BaNiIrO6 (space group No. 149); r2SCAN+U; rms displacement at 298 K (Ba, c): 0.078 Å; rms displacement at 298 K (Ba, perpendicular to c): 0.105 Å; rms displacement at 298 K (Ni, c): 0.083 Å; rms displacement at 298 K (Ni, perpendicular to c): 0.068 Å; rms displacement at 298 K (Ir, c): 0.082 Å; rms displacement at 298 K (Ir, perpendicular to c): 0.066 Å
SiAsSe3 (space group R-3); r2SCAN + SOC; undoped conductivity over relaxation time (900 K): 0.0029 ×10¹⁸ per Ω m s
TiTaZn4 (space group No. 47); r2SCAN; states at the Fermi level: 0.48 per eV per atom
MgPd2P (space group Pnma); r2SCAN; resistivity times mean free path along worst axis: 47.4 ×10⁻¹⁶ Ω m²
Ca2CuO2Cl2 (space group No. 139); r2SCAN; energy above hull: 0.0 meV/atom; cohesive energy: 4.67 eV/atom; density: 3.63 g/cm³
CaAu2GeSe2S2 (space group No. 5); r2SCAN and r2SCAN+rVV10; largest Pockels coefficient: 1.83 pm/V; largest n3r: 32.1 pm/V; largest n3r over the permittivity along the field: 3.84 pm/V
NbPd5Pt6 (space group No. 71); r2SCAN; shear modulus: 74.1 GPa; Young's modulus: 201 GPa; Poisson ratio: 0.36; density: 16.3 g/cm³; hydrostatic bulk modulus: 232 GPa; universal anisotropy index: 0.82
LaFe2SnO6 (space group No. 1); r2SCAN+U; elastic constant (C11): 274 GPa; elastic constant (C12): 136 GPa; elastic constant (C13): 95.6 GPa; elastic constant (C22): 248 GPa; elastic constant (C23): 89.8 GPa; elastic constant (C33): 181 GPa
Li2Ba4Cd3P6 (space group No. 63); r2SCAN+rVV10 shifted to the HSE06 gap; refractive index at 589 nm (along a): 3.64; refractive index at 589 nm (along b): 3.89; refractive index at 589 nm (along c): 3.47
Y3NbRu4 (space group No. 123); r2SCAN; absorption of a small sphere in water (400 to 700 nm): 13 μm²/μm³; absorption of a small sphere in water (700 to 1350 nm): 5.5 μm²/μm³
ThAu2Al2 (space group No. 129); r2SCAN; states at Fermi level with spin-orbit coupling: 0.39 per eV per atom
Ba2Pd6AuBi (space group No. 148); r2SCAN; states at the Fermi level per eV per atom of its element (Ba 5d): 0.17; states at the Fermi level per eV per atom of its element (Pd 4d): 0.20; states at the Fermi level per eV per atom of its element (Au 5d): 0.072; states at the Fermi level per eV per atom of its element (Bi 6s): 0.043; states at the Fermi level per eV per atom of its element (Bi 6p): 0.46